- LiBe6 (R-3), spin-orbit: if heavy: linear response in r²SCAN electron-phonon coupling λ 0.38